1. half-Heusler yttrium palladium bismuthide: r2SCAN conduction-band density-of-states effective mass 1.5 m_e, effective density of states for electrons at T = 300 K 4.6e+19 cm⁻³, energy of the next conduction band above the lowest one 1.02 eV, hole mass 0.20 m_e, density of states effective mass of holes 0.57 m_e, effective density of states for holes at T = 300 K 1.1e+19 cm⁻³
2. Li2InPaBr8 (space group P2/m): r²SCAN+rVV10 conduction-band density-of-states effective mass 28 m_e, effective density of states for electrons at T = 300 K 3.7e+21 cm⁻³, energy of the next conduction band above the lowest one 0.14 eV, hole mass 0.87 m_e, density of states effective mass of holes 2.2 m_e, effective density of states for holes at T = 300 K 8e+19 cm⁻³